Simulation summary

Within r2SCAN, Rb3SnO3(NH2) [P-1] is found to have a net moment per formula unit of 0.00 μB.
Within r2SCAN, Fe₃Ag [#221] is found to have a total magnetic moment of 8.63 μB per formula unit.
Within r2SCAN, Ti₉S₁₀ [#8] is found to have a net magnetic moment of 0.00 μB/formula unit.
Within HSE06, LiSrLaF₆ [#143] is found to have a total magnetic moment of 0.00 μB per formula unit.
Within r2SCAN+rVV10, CaNi₄As₂ [#136] is found to have a total spin moment of 0.00 μB per formula unit.
Within r2SCAN+rVV10, Rb₃Np₃SnSe₈ [#10] is found to have a magnetic moment of 11.00 μB/formula unit.
Within r2SCAN, Gd₃Mn₂C₆ [#176] is found to have a magnetic moment of 18.16 μB per formula unit.
Within r2SCAN, CeSc₂Si₂H [#139] is found to have a total magnetic moment per formula unit of 0.81 μB.
Within r2SCAN+rVV10, L10 PtCd is found to have a magnetic moment of 0.00 μB/formula unit.
Bi₃FeO₇ [#4] was studied in r2SCAN+U, where its magnetic moment equals 0.00 μB per formula unit.
Ru₄B₅P [#187] was studied in r2SCAN, where its total magnetic moment equals 0.00 μB/formula unit.
BaCaSn2Sb4 [P21/m] was studied in r2SCAN, where its total magnetization equals 0.00 μB per formula unit.